Computed values

Calculations on InGaN2 [P4/mmm] with PBEsol+D3(BJ) yield a unit cell volume of 43.72 Å³ and a number of atoms in the cell of 4. With PET-OMat-S (machine-learned potential), we obtain for Cd$_{3}$SeS$_{2}$ [No. 44] a unit cell volume of 328.1 Å³ and a number of formula units Z of 2. Calculations on YLuInSc$_{3}$Pd$_{6}$ [No. 44] with r2SCAN+D3(BJ)-ATM yield a unit cell volume (Z = 2) of 444.0 Å³. With PET-OMAD-S (machine-learned potential), we obtain for Li$_{2}$MoS$_{4}$ [No. 227] a unit cell volume of 1085 Å³ and a number of atoms in the cell of 56. Calculations on TiCu3 [Fm-3m] with MACE-MPA-0 (machine-learned potential) yield a unit cell volume of 210.5 Å³ and a number of formula units Z of 4. Calculations on ZnGePAs [Cc] with DFT-LDA yield a unit cell volume of 334.6 Å³ and a number of formula units Z of 4. With PET-MAD-S 1.6+D3(BJ) (machine-learned potential), we obtain for Cd$_{2}$ZnTe$_{3}$ [No. 44] a unit cell volume of 386.0 Å³ and a number of atoms in the cell of 12. With DFT (PBE), we obtain for Pb$_{2}$ZrHfO$_{6}$ [No. 25] a unit cell volume of 148.1 Å³, a number of formula units Z of 1 and a volume per atom of 14.81 Å³.